First-principles data

ordered K1.5Na0.5TeO3 in P-3, #147 by MACE-MPA-0 (machine-learned potential) => cell volume 230.7 Å³, number of atoms in the cell 12, volume per atom 19.22 Å³
InNa2SbI6 in R3, #146 by PET-OMAD-S (machine-learned potential) => cell volume (hexagonal axes, Z = 3) 1195 Å³
Mg3BaS4 in Pm-3m, #221 by PET-OMAD-S (machine-learned potential) => cell volume (Z = 1) 179.1 Å³, volume per atom 22.39 Å³
TaTl2Cl6 in P-3m1, #164 by vdW-DF-C09 => cell volume (9 atoms) 228.6 Å³
AlBe2LiS4 in I-4, #82 by DFT-r2SCAN => cell volume 267.0 Å³, number of formula units Z 2
Ni3CoSi8 in R-3m, #166 by PET-OMat-S (machine-learned potential) => cell volume (hexagonal axes, 36 atoms) 472.2 Å³
La2PdSiO6 in P212121 by DFT-r2SCAN => cell volume (Z = 4) 570.0 Å³
As2Te3 in P1 by rev-vdW-DF2 => cell volume (10 atoms) 292.9 Å³
C18H8N5S2 in P2_1/m, #11 by r²SCAN+rVV10 => cell volume 735.2 Å³, number of formula units Z 2, volume per atom 11.14 Å³
calcium carbide in I4/mmm, #139 by DFT-r2SCAN => cell volume 96.66 Å³, number of formula units Z 2
lanthanum ferrite in Pm-3m, #221 by DFT-PBEsol => cell volume (5 atoms) 55.20 Å³
GdNiP in P63/mmc by DFT-r2SCAN => cell volume 207.0 Å³, number of atoms in the cell 12
Ga2Er15Si14 in Pmma, #51 by r²SCAN+rVV10 => cell volume (62 atoms) 1277 Å³, volume per atom 20.60 Å³
GaCo8 in I4/mmm, #139 by PET-OMat-S (machine-learned potential) => cell volume (Z = 2) 200.9 Å³
Al2Ga2InP3Sb2 in Cm, #8 by DFT-PBEsol => cell volume 484.3 Å³, number of formula units Z 2, volume per atom 24.21 Å³
Cr2V5Ta in I4/mmm, #139 by DFT-r2SCAN => cell volume 214.0 Å³, number of formula units Z 2
Cu2Mg2Ca in I4/mmm, #139 by MACE-MPA-0 (machine-learned potential) => cell volume (Z = 2) 209.7 Å³
BiBa2GeO6 in Fm-3m, #225 by r²SCAN+rVV10 => cell volume 559.6 Å³, number of atoms in the cell 40
Pb4SSe3 in Imma, #74 by PET-MAD-S 1.6 (machine-learned potential) => cell volume 923.7 Å³, number of formula units Z 4
ordered Zr0.5Ti0.5GeSi in C2, #5 by DFT-PBEsol => cell volume 190.3 Å³, number of atoms in the cell 12
Ga38Co39Zr3 in P4, #75 by DFT-r2SCAN => cell volume (80 atoms) 970.4 Å³
WAs in Pnma, #62 by DFT (LDA) => cell volume (8 atoms) 126.8 Å³
SnSr2Se5 in P2_12_12, #18 by AM05 => cell volume (64 atoms) 1715 Å³
Co3Pt2Ge2Si3 in P3m1, #156 by SevenNet-0 (machine-learned potential) => cell volume 152.9 Å³, number of formula units Z 1, volume per atom 15.29 Å³